Calculated properties

compound & symmetry & system & method & result & measured \\
\hline
NbAlBa2O6 & Fm-3m & -1.2% uniaxial strain along [111] & HSE06+BSE & binding energy E_bind of the lowest momentum-direct exciton 0.726 eV; refractive index at 589 nm including excitonic effects 2.259 & - \\
SbF3 & Ama2 & - & HSE06+BSE & binding energy E_bind of the lowest momentum-direct exciton 1.234 eV; first bright exciton energy EX 4.794 eV; refractive index at 589 nm including excitonic effects 1.907 & refractive index = 1.574 (at 589 nm, least principal value) \\
α-KrF2 & I4/mmm & at 1 GPa & HSE06+BSE & binding energy E_bind of the lowest momentum-direct exciton 4.275 eV; first bright exciton energy EX 4.599 eV & - \\
ZnO2 & Pa-3 & +2% biaxial strain in the (001) plane & HSE06+BSE & binding energy E_bind of the lowest momentum-direct exciton 1.000 eV; first bright exciton energy EX 3.516 eV; refractive index at 589 nm including excitonic effects 1.911 & - \\
BN & Fmm2 & - & HSE06+BSE & binding energy E_bind of the lowest momentum-direct exciton 0.736 eV; first bright exciton energy EX 5.067 eV; refractive index at 589 nm including excitonic effects 2.186 & BN (hexagonal, P63/mmc): exciton binding energy = 130 meV; BN (phase not stated): refractive index = 2.117 (at 589 nm, cation coordination 4, mean if anisotropic) \\
K3TeO3F3 & R3 & - & HSE06+BSE & binding energy E_bind of the lowest momentum-direct exciton 2.912 eV; first bright exciton energy EX 2.775 eV & - \\
Rb2TeO3 & P321 & on the lattice of Cs2TeO3 & HSE06+BSE & binding energy E_bind of the lowest momentum-direct exciton 1.972 eV; first bright exciton energy EX 3.190 eV; refractive index at 589 nm including excitonic effects 1.788 & - \\
ScGaLi2O4 & I-4 & on the lattice of Li2GaAlO4 & HSE06+BSE & binding energy E_bind of the lowest momentum-direct exciton 0.735 eV; first bright exciton energy EX 5.857 eV; refractive index at 589 nm including excitonic effects 1.879 & - \\